crystal, space group, functional, result
tetragonal Ca1 Ga6 Pd1, P4/mmm, r²SCAN, unit cell volume 150.2 Å³; number of atoms in the cell 8
tetragonal Fe31 Mo1 Pd32, I4/mmm, r²SCAN, unit cell volume 1760 Å³; number of atoms in the cell 128; volume per atom 13.75 Å³